Calculated properties

| Compound | Symmetry | Functional | Spectral extent of optical hyperbolicity [eV] | ⟨ε2^inter⟩ (800–2500 nm) |
|---|---|---|---|---|
| Ca3MgAl8 | R3m | r²SCAN | 0.00 | 37 |
| La2 Pt8 Si1 | Amm2 | r²SCAN | 0.00 | 40 |
| Ca2 In1 Ni2 | C2/c | r²SCAN | 0.00 | 40 |
| Ag2 In1 Mg2 | C2/c | r²SCAN | 0.00 | 32 |
| Al1 Cu1 Ga1 | P4/nmm | r²SCAN | 0.00 | 23 |
| Nb2 Ti1 Zn1 | P4mm | r²SCAN | 0.00 | 48 |
| Au1 Zn8 | I4/mmm | r²SCAN | 0.00 | 73 |